DFT results

Task: estimate the GGA-PBEsol result for LaZn2 [P6/mmm].
Answer: unit cell volume 64.40 Å³ and number of atoms in the cell 3